Simulation summary

- GeTiZr (space group I4/mmm): MACE-MPA-0 (machine-learned potential) elastic tensor component C44 58.82 GPa, Poisson's ratio (Voigt–Reuss–Hill average) 0.291
- NaRhTe2 (space group P-3m1): PBEsol elastic tensor component C44 20.29 GPa, Poisson's ratio (Voigt–Reuss–Hill average) 0.278, longitudinal sound velocity v_l (polycrystalline) 3.526 km s⁻¹, polycrystalline shear wave velocity 1.954 km s⁻¹, Debye temperature from elastic constants 222.3 K
- CsNa2SbSe4 (space group I-42m): MACE-MPA-0 (machine-learned potential) elastic tensor component C44 7.96 GPa, Poisson's ratio (Voigt–Reuss–Hill average) 0.284, longitudinal sound velocity v_l (polycrystalline) 2.736 km s⁻¹, polycrystalline shear wave velocity 1.503 km s⁻¹, Debye temperature from elastic constants 151.8 K
- HfNbAg (space group I4mm), on the lattice of HfZrAg: PBEsol elastic tensor component C44 24.27 GPa
- LaYO2 (space group R-3m): PBEsol elastic tensor component C44 39.18 GPa, Poisson's ratio (Voigt–Reuss–Hill average) 0.314, longitudinal sound velocity v_l (polycrystalline) 5.483 km s⁻¹, polycrystalline shear wave velocity 2.858 km s⁻¹, Debye temperature from elastic constants 348.8 K
- CuLaNiZn (space group R3m): PET-OMat-S (machine-learned potential) elastic tensor component C44 19.36 GPa, Poisson's ratio (Voigt–Reuss–Hill average) 0.336, longitudinal sound velocity v_l (polycrystalline) 3.799 km s⁻¹, polycrystalline shear wave velocity 1.886 km s⁻¹, Debye temperature from elastic constants 236.8 K
- Ag4Au2NbS8Ta (space group P-4m2): PET-MAD-S 1.6 (machine-learned potential) elastic tensor component C44 8.35 GPa, largest normal-mode wavenumber at the simulation cell's Brillouin-zone center 400.1 cm⁻¹, formation energy referenced to the P-4m2 phases of Ag6TaNbS8 and Au6TaNbS8 -6.179 meV atom⁻¹, Poisson's ratio (Voigt–Reuss–Hill average) 0.281, longitudinal sound velocity v_l (polycrystalline) 2.862 km s⁻¹, polycrystalline shear wave velocity 1.580 km s⁻¹
- IrLiNbTl (space group F-43m): PBEsol elastic tensor component C44 82.70 GPa, Poisson's ratio (Voigt–Reuss–Hill average) 0.342, longitudinal sound velocity v_l (polycrystalline) 4.346 km s⁻¹, polycrystalline shear wave velocity 2.128 km s⁻¹, Debye temperature from elastic constants 282.8 K
- Al2HfPbSe6 (space group R-3): MACE-MPA-0+D3(BJ) (machine-learned potential) elastic tensor component C44 15.51 GPa, largest normal-mode wavenumber at the simulation cell's Brillouin-zone center 275.2 cm⁻¹, Poisson's ratio (Voigt–Reuss–Hill average) 0.276, longitudinal sound velocity v_l (polycrystalline) 3.513 km s⁻¹, polycrystalline shear wave velocity 1.953 km s⁻¹, Debye temperature from elastic constants 218.0 K
- N2Sn2TiY3 (space group P3m1): PET-OMat-S (machine-learned potential) elastic tensor component C44 62.85 GPa, Poisson's ratio (Voigt–Reuss–Hill average) 0.245, longitudinal sound velocity v_l (polycrystalline) 5.282 km s⁻¹, polycrystalline shear wave velocity 3.069 km s⁻¹, Debye temperature from elastic constants 378.9 K
- Au2Hf2In (space group P4_2/mnm): PET-OMat-S (machine-learned potential) elastic tensor component C44 64.63 GPa, Poisson's ratio (Voigt–Reuss–Hill average) 0.316, longitudinal sound velocity v_l (polycrystalline) 3.762 km s⁻¹, polycrystalline shear wave velocity 1.950 km s⁻¹, Debye temperature from elastic constants 238.5 K
- Be2CdZnTe4 (space group I-4): PET-OMAD-S (machine-learned potential) elastic tensor component C44 33.25 GPa, Poisson's ratio (Voigt–Reuss–Hill average) 0.287, longitudinal sound velocity v_l (polycrystalline) 3.870 km s⁻¹, polycrystalline shear wave velocity 2.116 km s⁻¹, Debye temperature from elastic constants 236.7 K
- Ba2ClO3Sc (space group P4/nmm): MACE-MPA-0 (machine-learned potential) elastic tensor component C44 28.99 GPa, Poisson's ratio (Voigt–Reuss–Hill average) 0.268, longitudinal sound velocity v_l (polycrystalline) 4.716 km s⁻¹, polycrystalline shear wave velocity 2.654 km s⁻¹, Debye temperature from elastic constants 326.1 K